Calculated properties

Compound; Space group; Case; Method; Result; observed
potassium azide; C2/m; gap: HSE06, wavelength: 589, thickness: 500; an independent-particle absorption spectrum (r2SCAN, shifted to HSE06's gap); "calculated offset of the absorption edge above Eg 0.42 eV; spread in the absorption edge across light polarizations 0.46 eV; abs. coeff. (589 nm) 0.00 per μm; theoretical maximum solar cell efficiency for a film 500 nm thick 0.0 %; real part of the complex refractive index at 589 nm 1.76; 589 nm birefringence 0.831"; KN3 (I4/mcm): size of the birefringence 0.14 (at 589 nm, approximate value)
ClTeY; P4/nmm; gap: HSE06, wavelength: 589, thickness: 500; an independent-particle absorption spectrum (r2SCAN, shifted to HSE06's gap); "calculated offset of the absorption edge above Eg 0.32 eV; real part of the complex refractive index at 589 nm 3.17; 589 nm birefringence 0.298"; -
Bi2KO6Rb; R3; gap: HSE06, wavelength: 589, thickness: 500; an independent-particle absorption spectrum (r2SCAN, shifted to HSE06's gap); "calculated offset of the absorption edge above Eg 0.27 eV; real part of the complex refractive index at 589 nm 2.06; 589 nm birefringence 0.098"; -
SSe3Zr2; R-3m; gap: G0W0, wavelength: 1550, thickness: 500; an independent-particle absorption spectrum (r2SCAN, shifted to G0W0's gap); "calculated offset of the absorption edge above Eg 0.09 eV; spread in the absorption edge across light polarizations 0.12 eV"; -
SrCaSi; Pnma; gap: HSE06, wavelength: 589, thickness: 500; an independent-particle absorption spectrum (r2SCAN, shifted to HSE06's gap); "calculated offset of the absorption edge above Eg 0.04 eV; spread in the absorption edge across light polarizations 0.73 eV; abs. coeff. (589 nm) 50.38 per μm; theoretical maximum solar cell efficiency for a film 500 nm thick 26.7 %; real part of the complex refractive index at 589 nm 4.29; 589 nm birefringence 0.889"; -
trigonal rubidium hexafluorogermanate; -; gap: own, wavelength: 589, thickness: 500; r²SCAN; "calculated offset of the absorption edge above Eg 0.34 eV; calculated EP at the smallest direct gap 0.00 eV; spread in the absorption edge across light polarizations 0.23 eV; abs. coeff. (589 nm) 0.00 per μm; theoretical maximum solar cell efficiency for a film 500 nm thick 0.0 %; real part of the complex refractive index at 589 nm 1.48"; Rb2GeF6 (phase not stated): refractive index 1.3898 (at 589 nm, least principal value)
LiPS4; C2/m; gap: HSE06, wavelength: 589, thickness: 500; an independent-particle absorption spectrum (r2SCAN+rVV10, shifted to HSE06's gap); "calculated offset of the absorption edge above Eg 0.39 eV; spread in the absorption edge across light polarizations 0.12 eV; abs. coeff. (589 nm) 0.00 per μm; theoretical maximum solar cell efficiency for a film 500 nm thick 0.3 %; real part of the complex refractive index at 589 nm 2.21; 589 nm birefringence 0.388"; -
calcium hydride fluoride; Pnma; gap: HSE06, wavelength: 589, thickness: 500; an independent-particle absorption spectrum (r2SCAN+rVV10, shifted to HSE06's gap); "calculated offset of the absorption edge above Eg 0.32 eV; real part of the complex refractive index at 589 nm 1.73; 589 nm birefringence 0.014"; -
Br10Cs4I2Sn3; C2/m; gap: HSE06, wavelength: 1550, thickness: 500; an independent-particle absorption spectrum (r2SCAN+rVV10, shifted to HSE06's gap); "calculated offset of the absorption edge above Eg 0.06 eV; real part of the complex refractive index at 1550 nm 3.65; 1550 nm birefringence 2.043"; -